Within r²SCAN shifted to the HSE06 gap, Ba2PuO3N (space group Immm) is found to have a refractive index at 589 nm (along a) of 2.61, a refractive index at 589 nm (along b) of 2.10 and a refractive index at 589 nm (along c) of 2.15.

BaCu2O2 (space group I41/amd) was studied in AMSET without the carriers' screening of phonons (r²SCAN's bands fitted to HSE06's, with spin-orbit coupling), where its share of polar phonons in the pure crystal's scattering of holes at 300 K equals 99 %, its ratio of the best axis's peak power factor with holes at 300 K by AMSET to the worst axis's at that doping equals 5.6, its peak power factor with holes at 300 K by AMSET along the best axis equals 2.5 μW/(cm K²), its conductivity with 10¹⁹ holes per cm³ at 300 K by AMSET equals 4 S/cm and its mobility with 10¹⁹ holes per cm³ at 300 K by AMSET equals 3 cm²/(V s).

Within r²SCAN, Ni<sub>5</sub>Pt<sub>4</sub>Cu (space group C2/m) is found to have a shear modulus of 87.4 GPa, a Young's modulus of 231 GPa, a Poisson ratio of 0.32, a density of 14.8 g/cm³, a hydrostatic bulk modulus of 220 GPa and a universal anisotropy index of 0.75.

Ag<sub>5</sub>AuF<sub>4</sub> (space group Cm) was studied in r²SCAN, where its formation energy equals -0.92 eV/atom.

Pt<sub>5</sub>Cu (space group Cmmm) was studied in PET-OMat-S (machine-learned potential), where its shear modulus (Hill average) equals 65.78 GPa, its Young's modulus (Hill average) equals 179.9 GPa, its Poisson's ratio (Hill average) equals 0.368, its longitudinal speed of sound in a polycrystal equals 4.051 km/s, its transverse speed of sound in a polycrystal equals 1.854 km/s and its elastic Debye temperature equals 252.1 K.

Ba<sub>2</sub>SrCu<sub>3</sub>O<sub>6</sub> (space group C2/m) (+2.4% equibiaxial strain in (100)) was studied in r²SCAN (remark: doubtful: the average over energy may be far from the value at the Fermi level itself, and can even change the other way), where its density of states within about 0.4 eV of the Fermi level equals 0.218 states/eV per atom.

In the lab, Li3Bi (Fm-3m) shows a density of 5.03 g/cm³ (X-ray density) and a formation enthalpy of -55.5 kcal/mol (298 K). cubic lithium bismuthide (space group Fm-3m) was studied in r²SCAN, where its energy above hull equals 7 meV/atom, its cohesive energy equals 2.38 eV/atom, its density equals 5.07 g/cm³ and its formation energy with spin-orbit coupling equals -0.600 eV/atom.

DyPtAs (space group P6<sub>3</sub>/mmc) was studied in r²SCAN, where its electrons per atom (filled shells, Dy 5d) equals 2.1, its band centre from the Fermi level (filled shells, Dy 5d) equals -3.29 eV, its electrons per atom (filled shells, Pt 5d) equals 8.9, its band centre from the Fermi level (filled shells, Pt 5d) equals -3.76 eV, its electrons per atom (filled shells, As 4s) equals 1.5 and its band centre from the Fermi level (filled shells, As 4s) equals -12.02 eV.

Rh7Al3 (space group C2/m) was studied in r²SCAN, where its mean Bader basin volume (Rh) equals 17.3 Å³ and its mean Bader basin volume (Al) equals 5.0 Å³.

Within HSE, a F<sub>S</sub> center in Hf<sub>3</sub>ZrS<sub>8</sub> (space group R-3m) (site multiplicity 18, Wyckoff letter h, frac. coords 0.17 0.83 0.09) is found to have a transition level above valence band (+1/0) of 1.68 eV and a transition level below conduction band (+1/0) of 0.02 eV.

Within HSE06 with spin–orbit coupling, holes in Cs2S3 (space group Cmc21) (remark: The holes are so heavy that they may hop rather than move in bands, which the calculation assumes) is found to have a Seebeck coefficient at 600 K (doping 1e+18 per cm³) of 768 μV/K, a Seebeck coefficient at 600 K (doping 1e+19 per cm³) of 569 μV/K, a Seebeck coefficient at 600 K (doping 1e+20 per cm³) of 371 μV/K and a Seebeck coefficient at 600 K (doping 1e+21 per cm³) of 172 μV/K.

A Li<sub>i</sub> center in rutile titania was studied in r²SCAN with HSE06 band edges (remark: further charges may be stable), where its transition level below conduction band (+1/0) equals 0.10 eV.

Within DFT-LDA, Ru<sub>2</sub>Al<sub>3</sub> (space group I4/mmm) is found to have a density of states within about 0.2 eV of the Fermi level of 0.265 states/eV per atom.

hexagonal Zr(10-10) on top of cubic ScS(100) was studied in r²SCAN+rVV10, where its work of separation equals 2.02 J/m², its shortest distance across equals 2.52 Å and its contact potential equals 1.03 eV.

cubic ZrB<sub>12</sub>(110) on top of cubic GaSb(110) was studied in r²SCAN+rVV10, where its shortest distance across equals 2.12 Å and its interface dipole equals 0.21 eV.

When FeCr2O4 (Fd-3m) is measured, the shear modulus is 104.9 GPa (chromite, spinel, single crystal, 298 K), the C11 is 322 GPa (chromite, spinel, single crystal, 298 K) and the C12 is 144 GPa (chromite, spinel, single crystal, 298 K). Within MS2, chromite (FeCr<sub>2</sub>O<sub>4</sub>) is found to have an isotropic shear modulus of 61.0 GPa, an isotropic Young's modulus of 165 GPa, an isotropic Poisson's ratio of 0.356, an elastic constant C11 of 250 GPa, an elastic constant C12 of 163 GPa and an elastic constant C13 of 163 GPa.

TlGe2VBr8 (space group P-3) was studied in r²SCAN+U+rVV10, where its electron mass (along c) equals 28 m_e.

Within r²SCAN shifted to the HSE06 gap, RbTl<sub>2</sub>SbO<sub>4</sub> (space group Cm) is found to have an onset of direct absorption at 1 per μm of 3.59 eV, a computed onset above band gap of 0.27 eV, an onset of direct absorption at 10 per μm of 3.79 eV, a direct absorption at 589 nm of 0.00 per μm and an efficiency of an ideal solar cell 0.5 μm thick by direct absorption of 1.2 %.

Within HSE, the (100) surface of arsenopyrite-type RuSbTe (space group P21/c) (ending in Te over Ru, from the bulk band edges) is found to have a surface ionization energy of 5.81 eV.

YAlCl6 (space group C2) (-1% biaxial strain in the (001) plane) was studied in r²SCAN+D3(BJ), where its energy relative to the unstrained cell equals 1.370 meV/atom and its mean in-plane stress, positive in tension equals -0.663 GPa.

LiZnPO4 (space group I-4) was studied in GGA-PBEsol, where its lowest optical phonon at the zone centre (negative if imaginary) equals 166.2 cm⁻¹.

Within r²SCAN, Ce<sub>3</sub>Nd<sub>4</sub>SmN<sub>8</sub> (space group R-3m) is found to have an electrons per atom (filled shells, Ce 5d) of 1.6, a band centre from the Fermi level (filled shells, Ce 5d) of -2.88 eV, an electrons per atom (filled shells, Ce 4f) of 1.0, a band centre from the Fermi level (filled shells, Ce 4f) of -1.11 eV, an electrons per atom (filled shells, Nd 5d) of 1.5 and a band centre from the Fermi level (filled shells, Nd 5d) of -2.69 eV.

Within r²SCAN+rVV10, Tl<sub>2</sub>HgS<sub>4</sub> (space group P-42m) is found to have a computed band gap of 0.64 eV.

Within HSE, Cs<sub>3</sub>LaU<sub>2</sub>O<sub>9</sub> (space group P-3m1) is found to have a computed least direct gap of 3.65 eV, a computed band gap with spin-orbit coupling of 2.97 eV and a computed least direct gap with spin-orbit coupling of 2.99 eV.